First-principles data

According to DFT-r2SCAN, Ca3S2Se (P-3m1) (-2.4% biaxial strain in the (10-10) plane) (remark: without LO-TO splitting) has a top optical phonon of 321 cm⁻¹.
At the r²SCAN+rVV10 level, GeO6Pd2 (C2/m) (remark: without LO-TO splitting) shows a top optical phonon of 625 cm⁻¹.
According to SG4, Sn2Sr (P-3m1) (remark: without LO-TO splitting) has a top optical phonon of 161 cm⁻¹.
At the DFT-r2SCAN level, O9Si3SrTi (P-6c2) (remark: without LO-TO splitting) shows a top optical phonon of 1130 cm⁻¹.